DFT results

Task: estimate the PBEsol result for a slab cut parallel to the (110) plane of VNi (parent-cubic {100} orientation, thickness of about 9 Å, with replacement of the outermost nickel by palladium).
Answer: mean distance to the nearest neighbour 2.485 Å, height between the outermost atoms 7.327 Å and distance from a replaced site to the nearest atom of the rest of the film 2.557 Å

Task: estimate the r2SCAN+rVV10 result for Pb2AsI (space group R-3m).
Answer: interband onset 0.47 eV, sunlight absorbed by an opaque piece 51 %, daylight through a 10 nm film 16 %, width of hyperbolic range 0.00 eV and mean interband ε2 from 800 to 2500 nm 4.2

Task: estimate the r2SCAN+rVV10 result for Rb3USn2S6 (space group C2/m).
Answer: magnetic moment 0.00 μB/atom

Q: What does r2SCAN+rVV10 give for NH4ReCl6 (space group C2/c)?
A: The formation energy is -0.81 eV/atom.

Q: What does SevenNet-l3i5 (machine-learned potential) give for a Ni(Pt) center in SrPt2GaAl (space group I-4m2) (on 1 of 10 sublattice sites)?
A: The substitution energy is 1.38 eV.

Task: estimate the r2SCAN+rVV10 result for C7H2Ag2O6 (space group C2/c).
Answer: bulk over shear modulus 2.98, longitudinal sound speed 4.14 km/s, transverse sound speed 1.99 km/s, mean sound speed 2.24 km/s, Debye temperature 305 K and minimum lattice thermal conductivity 0.95 W/(m K)

Q: What does r2SCAN give for a (101)-oriented AgCuHgSnS4 surface (space group I-4) (outermost layer a half-occupied layer of Hg, subsurface S)?
A: The mean surface energy is 0.38 J/m² and the mean tensile surface stress averaged over directions is -0.2 N/m.

Task: estimate the r2SCAN+rVV10 result for C12H19NO4 (space group P21).
Answer: shear modulus 6.6 GPa, Young's modulus 17.4 GPa, Poisson ratio 0.33, density 1.36 g/cm³, hydrostatic bulk modulus 16.3 GPa and universal anisotropy index 1.8

Task: estimate the r2SCAN+U shifted to the HSE06 gap result for Ca2FeSbO6 (space group P21/m).
Answer: refractive index at long wavelengths 2.01, electronic permittivity 4.05, refractive index at 589 nm 2.07, birefringence at long wavelengths 0.055, birefringence at 589 nm 0.074 and Abbe number 22

Q: What does r2SCAN+rVV10 with HSE06 band edges give for a Mg(Cu) center in CuHg2AlSe4 (space group I-4) (optimal growth conditions for forming the defect)?
A: The formation energy with Fermi level in mid gap is -0.02 eV.

Q: What does r2SCAN+rVV10 give for K2InSb (space group Pbcm)?
A: The states at the Fermi level is 0.063 per eV per atom.

Task: estimate the r2SCAN result for RbLiGaF6 (space group Imma).
Answer: formation energy -2.64 eV/atom

Task: estimate the r2SCAN with HSE06 band edges result for a film of NiSi on CdS(000-1) (remark: this method failed a lab check: a barrier's change between two contacts on one III–V crystal; this method failed a lab check: a barrier's change between two nitrides or other such compounds on Si or Ge).
Answer: electron barrier 0.59 eV and hole barrier 1.58 eV

Task: estimate the r2SCAN result for a random alloy of BaZr0.095Sn0.905O3 (space group Pm-3m).
Answer: volume 14.2 Å³/atom

Task: estimate the r2SCAN result for Y3Rh2PdSn3 (space group P-62m).
Answer: mean Bader basin volume (Y) 15.2 Å³, mean Bader basin volume (Rh) 25.3 Å³, mean Bader basin volume (Pd) 21.2 Å³ and mean Bader basin volume (Sn) 24.3 Å³

Task: estimate the r2SCAN result for HfZrCSb (space group P63mc).
Answer: mean Bader charge (Hf) 1.71 e, mean Bader charge (Zr) 1.63 e, mean Bader charge (C) -2.24 e and mean Bader charge (Sb) -1.10 e

Q: What does r2SCAN give for stannite Cu2ZnSiSe4?
A: The nearest neighbours (Si–Se) is 2.31 Å, the nearest neighbours (Cu–Se) is 2.39 Å and the nearest neighbours (Zn–Se) is 2.48 Å.

Q: What does r2SCAN+rVV10 give for ZnB2C8N8 (space group P-3m1)?
A: The bulk over shear modulus is 2.64, the longitudinal sound speed is 4.36 km/s, the transverse sound speed is 2.19 km/s, the mean sound speed is 2.45 km/s, the Debye temperature is 297 K and the minimum lattice thermal conductivity is 0.80 W/(m K).

Task: estimate the r2SCAN result for LaNi4Zn (space group P-6m2).
Answer: volume 14.5 Å³/atom

Q: What does r2SCAN give for the (111) surface of rock-salt ScSe (space group Fm-3m) (ending in half a plane of Sc over Se)?
A: The outer atoms move out from slab middle (Sc) is -0.42 Å.

Measurements on K2B4O7 (phase not stated) find a formation enthalpy of -3326.3 kJ/mol (298 K).
Q: What does optB88-vdW give for K2B4O7 (space group P-1)?
A: The formation energy is -2.59 eV/atom.

Q: What does HSE06+SOC give for ordered Hg0.25Cd0.75Se (space group P-43m)?
A: The undoped Seebeck coefficient with scattering by density of states (600 K) is -769 μV/K and the undoped Seebeck coefficient with scattering by density of states (900 K) is -505 μV/K.

Task: estimate the r2SCAN result for Sr3Zn2O4Cl2 (space group I4/mmm).
Answer: electron effective mass 0.53 m_e

Q: What does HSE06+SOC give for NbSiAs (space group P4/nmm)?
A: The undoped Seebeck coefficient with scattering by density of states (300 K) is -9 μV/K, the undoped Seebeck coefficient with scattering by density of states (600 K) is -13 μV/K and the undoped Seebeck coefficient with scattering by density of states (900 K) is -17 μV/K.